DFT results

Task: estimate the r2SCAN+rVV10 result for P-3m1 Sm2O2S(0001) on P21/c Ba3P14(010).
Answer: work of separation W_sep 0.417 J/m², shortest nearest-neighbour distance across the interface 2.53 Å and interfacial dipole shift -1.05 eV

Task: estimate the r2SCAN+rVV10 result for Mg2Sn (111) [Fm-3m] on top of RbTmS2 (0001) [R-3m].
Answer: work of separation W_sep 0.182 J/m², shortest nearest-neighbour distance across the interface 3.75 Å and interfacial dipole shift 1.10 eV

Q: What does r2SCAN+rVV10 give for Ca (111) [Fm-3m] on top of ThO2 (111) [Fm-3m] (remark: this method failed a lab check: work of separation)?
A: The work of separation W_sep is 1.18 J/m².

Q: What does r2SCAN+rVV10 give for La2O3 (0001) [P-3m1] on top of Ag2BaS2 (0001) [P-3m1]?
A: The work of separation W_sep is 0.57 J/m², the shortest nearest-neighbour distance across the interface is 2.51 Å and the interfacial dipole shift is -0.48 eV.

Task: estimate the r2SCAN+rVV10 result for RuAl2 (111) [Fddd] on top of Si3N4 (10-10) [P31c].
Answer: work of separation W_sep 2.65 J/m², shortest nearest-neighbour distance across the interface 1.80 Å and interfacial dipole shift -0.275 eV

Task: estimate the r2SCAN+rVV10 result for InBr (110) [Cmcm] on top of Al2O3 (01-12) [R-3c].
Answer: work of separation W_sep 0.621 J/m², shortest nearest-neighbour distance across the interface 2.39 Å and interfacial dipole shift 0.665 eV

Task: estimate the r2SCAN+rVV10 result for Fm-3m YB12(111) on Fd-3m HfMo2(111), fit 2.
Answer: work of separation W_sep 8.36 J/m², shortest nearest-neighbour distance across the interface 2.35 Å and contact potential difference Φ(YB12) − Φ(HfMo2) 2.27 eV

Q: What does r2SCAN+rVV10 give for Mg (0001) [P63/mmc] on top of SrHg (111) [Pm-3m]?
A: The work of separation W_sep is 1.24 J/m², the shortest nearest-neighbour distance across the interface is 2.78 Å and the contact potential difference Φ(Mg) − Φ(SrHg) is 0.799 eV.

Task: estimate the r2SCAN+rVV10 result for Pmc21 ScAlN2(110) [wurtzite (10-10)] on F-43m BeTe(110).
Answer: work of separation W_sep 1.25 J/m², shortest nearest-neighbour distance across the interface 1.59 Å and interfacial dipole shift -2.55 eV

Q: What does r2SCAN+rVV10 give for A-type sesquioxide-type La2O3 (0001) covered by La (111) (remark: this method failed a lab check: a work of adhesion's change between two substrates)?
A: The work of separation W_sep is 1.26 J/m², the Wad (capped at 2γ_metal) is 1.26 J/m² and the Young–Dupré contact angle is 61 °.

Q: What does r2SCAN+rVV10 give for P-1 Fe3Al2Si3(001) on R-3m KHoS2(0001)?
A: The work of separation W_sep is 0.507 J/m², the shortest nearest-neighbour distance across the interface is 2.41 Å and the interfacial dipole shift is 3.46 eV.

Q: What does r2SCAN+rVV10 give for Y2O3 (110) [Ia-3] on top of Cs2SnCl6 (110) [Fm-3m]?
A: The work of separation W_sep is 0.303 J/m², the shortest nearest-neighbour distance across the interface is 2.77 Å and the interfacial dipole shift is -0.659 eV.